| Formula | Symmetry | Case | Functional | Remark | Result |
|---|---|---|---|---|---|
| C2/c Ta2O5(100) on Pm-3m LaAlO3(110) | - | - | r2SCAN+rVV10 | - | work of separation 1.27 J/m²; minimum interfacial distance 1.92 Å; interface dipole potential step ΔV 1.22 eV |
| Co2HfZn | Fm-3m, #225 | - | r2SCAN | - | modulus of the Co atomic spin moment with SO coupling 1.17 μB |
| AuCoSe2 | R-3m, #166 | - | r2SCAN | has imaginary modes; may be too low, without LO-TO splitting | upper limit of the phonon spectrum 321 cm⁻¹ |
| BiKP2S7(010) slab | P2_1/c, #14 | top layer S, then KS, from the bulk band edges | r2SCAN+rVV10 | - | surface electron affinity (EA) 3.22 eV |
| C6Cs2FeMnN6 | Fm-3m, #225 | - | HSE06 | - | calculated band-gap energy 4.85 eV |
| CaN6Ti4 | Cmcm, #63 | - | r2SCAN | - | α_e 0.852; electron polaron binding energy 66 meV; polaronic electron mass 1.1 m0; mean longitudinal optical phonon energy 77 meV |
| Y2GeSe | R-3m | - | r2SCAN+rVV10 | - | occupied Se 4p band center relative to the Fermi level -4.06 eV |
| Ga4IrLa2Rh3 | P-4m2, #115 | - | r2SCAN | - | lanthanum electric field gradient (V_zz) -16.4 ×10²¹ V/m²; η of the EFG at La 0.12; magnitude of the La quadrupole coupling constant 81.4 MHz; highest La NQR frequency 17.4 MHz |
| orthorhombic Sr2Ge | Pnma | - | r2SCAN + spin-orbit coupling | The undoped crystal's own electrons and holes change the coefficient by 10 μV/K or more up to 10¹⁸ per cm³ at 600 K and up to 10¹⁹ at 900 K, and the second set's often at heavier doping and lower temperature too. Those values, of which some even have their sign reversed, hang on the gap, and on giving electrons and holes the same relaxation time. r2SCAN usually makes a gap too narrow | σ/τ at zero doping and T = 600 K 0.0096 ×10¹⁸ per Ω m s; σ/τ at zero doping and T = 900 K 0.15 ×10¹⁸ per Ω m s |
| Pt3Cu2In | Cmmm | - | r2SCAN | - | CIELAB lightness L* 79; CIELAB a* (+ red, − green) 3; yellowness (b*) -1; chroma in the CIE L*a*b* colour space 3 |
| Li2Rh2Zn2B | I4/mmm | - | r2SCAN | - | atomic volume 15.7 Å³ per atom |
| CoNi2V(110) slab | Cmcm, #63 | - | r2SCAN | - | surface energy 2.62 J/m² |